{"formula": "tetragonal Co1 Nb5 W4", "sg": "P4/mmm, tetragonal", "case": "under biaxial strain of +3% in the (100) plane, other dimensions fixed", "xc": "r2SCAN meta-GGA", "remark": "not the ground state; doubtful", "density of states within about 0.2 eV of the Fermi level [states/eV per atom]": 0.732, "energy relative to the unstrained cell [meV/atom]": 45.89, "mean in-plane stress, positive in tension [GPa]": 13.91}
{"formula": "Hf3Sn", "sg": "Pm-3m", "case": "on the lattice of Ti3Sn", "xc": "HISS", "density of states within about 0.2 eV of the Fermi level [states/eV per atom]": 0.577, "mean Fermi velocity [10⁵ m/s]": 3.936}
{"formula": "WC-type molybdenum phosphide", "case": "shear strain of +3.6% between the [11-20] and [0001] directions", "xc": "GW (G0W0@PBEsol)", "density of states within about 0.2 eV of the Fermi level [states/eV per atom]": 0.404, "mean Fermi velocity [10⁵ m/s]": 6.249}
{"formula": "tetragonal Al2 Ni1 Pt1", "sg": "I-4m2, tetragonal", "xc": "DFT (PBEsol)", "density of states within about 0.2 eV of the Fermi level [states/eV per atom]": 0.242, "mean Fermi velocity [10⁵ m/s]": 7.633, "shear modulus (Hill average) [GPa]": 52.83, "Young's modulus (Hill average) [GPa]": 144.8, "Drude plasma energy (mean over directions) [eV]": 5.528, "Drude plasma energy (in the basal plane) [eV]": 6.110}
{"formula": "Ti2Rh4SiGe", "sg": "Cmmm", "xc": "r2SCAN meta-GGA", "density of states within about 0.2 eV of the Fermi level [states/eV per atom]": 0.371}
{"formula": "Co3Zn", "sg": "P-6m2", "case": "(11-20) surface, 3.8 Å film", "xc": "r2SCAN meta-GGA", "density of states within about 0.2 eV of the Fermi level [states/eV per atom]": 0.609, "spin polarisation near the Fermi level [%]": -50.84, "largest spin moment on one atom [μB]": 2.148}
{"formula": "orthorhombic iridium monosilicide", "case": "+1.5% (001) biaxial strain", "xc": "SCAN", "density of states within about 0.2 eV of the Fermi level [states/eV per atom]": 0.444}
{"formula": "orthorhombic Li5 Mn1", "sg": "Cmmm, orthorhombic", "case": "in the MnPt5 lattice", "xc": "HSE06 hybrid DFT", "density of states within about 0.2 eV of the Fermi level [states/eV per atom]": 0.369, "spin polarisation near the Fermi level [%]": -8.67, "largest spin moment on one atom [μB]": 4.599}